DFT results

compound	space group	case	theory	result
La2InF2	I4/mmm, No. 139	-	r²SCAN	L* value 66; CIELAB a* -3; yellowness (b*) -5; CIE 1976 a,b chroma 6
tetradymite-type Sb2Te2Se	R-3m, No. 166	XPS Te 3d signal, reference: NiTe2, in space group 164	r²SCAN	VBM-referenced binding energy (BE) 572.64 eV; core-level ΔE_b 0.02 eV; core-level binding energy shift due to initial-state effects -0.28 eV; BE shift due to core-hole screening 0.30 eV